SiBr₂Cl (C2/m), under an applied pressure of 1 GPa
functional: evGW@r2SCAN
theoretical smallest direct gap: 7.521 eV

GaAlB₃N₅ (R3m), under an applied pressure of 20 GPa
functional: vdW-DF-C09
theoretical smallest direct gap: 3.629 eV

LiZnAs (P63mc)
functional: DD-RSH-CAM
theoretical smallest direct gap: 1.323 eV
observed: LiZnAs (F-43m): band gap 1.5 eV (direct)

KLi₂F₃ (Immm), under biaxial strain of +1.6% in the (010) plane, other dimensions fixed
functional: HSE
theoretical smallest direct gap: 9.156 eV
strain energy: 1.999 meV atom⁻¹
average in-plane stress (σ_xx + σ_yy)/2 (tensile > 0): 1.648 GPa

Fe2GaV (Fm-3m)
functional: r2SCAN+SOC
remark: doubtful: the gap is so narrow that the bands may be crossed or inverted
theoretical smallest direct gap: 0.442 eV

ordered Mg₀.₂₅Cd₀.₇₅S₀.₅Te₀.₂₅Se₀.₂₅ (Pm)
functional: HSE
theoretical smallest direct gap: 1.552 eV

CsBi₂F₇ (Cmmm)
functional: r2SCAN0
theoretical smallest direct gap: 5.931 eV

MgAgCl3 (R-3), (11-20) surface, 13.0 Å film
functional: HSEsol
theoretical smallest direct gap: 4.240 eV

ordered Si₀.₅Ge₀.₁₂₅Sn₀.₃₇₅ (Pmm2)
functional: HSE
theoretical smallest direct gap: 0.502 eV
VRH shear modulus G: 45.73 GPa
Hill-averaged Young's modulus: 112.3 GPa
ν_VRH: 0.228
empirical-model Hv: 6.905 GPa
longitudinal wave velocity of the polycrystalline aggregate: 5.419 km/s

Tl₃In₂Cl₂Br₃ (Cm), under biaxial strain of +2.4% in the (001) plane, other dimensions fixed
functional: RS-DDH
theoretical smallest direct gap: 3.385 eV

Pb₃MgGeTe₅ (R3m), using the Pb₃MgSnTe₅ cell parameters
functional: HSE
theoretical smallest direct gap: 1.130 eV

ordered NbMoS₁.₅Se₂.₅ (Cm), sheet, thickness 1 layer
functional: HISS
theoretical smallest direct gap: 0.650 eV

ordered In₀.₅Ga₀.₅BN₂ (I4̄2m)
functional: DD-RSH-CAM
theoretical smallest direct gap: 3.705 eV

KLiZnTe₂(100) surface (I4̄m2), 13.0-Å-thick slab
functional: HSEsol
theoretical smallest direct gap: 2.078 eV

La₂O₂Se (I4/mmm), -0.5% equibiaxial strain in (001)
functional: HSE
theoretical smallest direct gap: 3.604 eV

Sr₂In₂O₅ (I4̄2m), using the Ba₂In₂O₅ cell parameters
functional: evGW0@r2SCAN
theoretical smallest direct gap: 3.035 eV

Ba2AlO3Br (P4/nmm)
functional: evGW0@r2SCAN
theoretical smallest direct gap: 5.479 eV

Sr₂OTe (P4/nmm)
functional: GW (G0W0 from HSE06)
theoretical smallest direct gap: 3.497 eV

PbGaAlSe4 (P4/nbm)
functional: HSE
theoretical smallest direct gap: 2.179 eV

YBr₃ (R3̄)
functional: HSE06+D3(BJ)
theoretical smallest direct gap: 5.258 eV
harmonic average of the effective mass of holes over crystal directions: 1.073 m_0

SrAl₂ZrO₆ (R32)
functional: QSGW
theoretical smallest direct gap: 6.436 eV

SrMg₂P₂O₈ (R3m)
functional: r2SCAN+rVV10
theoretical smallest direct gap: 4.506 eV

ordered In₀.₅Al₀.₅P₀.₅As₀.₅ (Pmm2), under an applied pressure of 1.5 GPa
functional: HSE06@PBE
theoretical smallest direct gap: 1.954 eV

Cd4S3Se (I4/mmm), +2% uniaxial strain along [100]
functional: HISS
theoretical smallest direct gap: 2.074 eV
strain energy: 2.414 meV atom⁻¹
uniaxial stress σ (positive in tension): 1.809 GPa